First-principles data

| formula | space group | theory | result |
|---|---|---|---|
| intermetallic Ta3Ru3Pd2 | #47 | GGA-PBEsol | unit-cell volume 120.6 Å³; number of atoms in the cell 8 |
| magnesium cadmium oxide MgCdO2 | #129 | rev-vdW-DF2 | unit-cell volume 93.14 Å³; number of formula units Z 2 |
| yttrium oxide Y3O2 | #166 | r²SCAN+rVV10 | unit-cell volume (hexagonal axes, Z = 3) 266.7 Å³ |
| Li2BaGeO4 | I-42m | HSE06 | unit-cell volume 207.5 Å³; number of atoms in the cell 16 |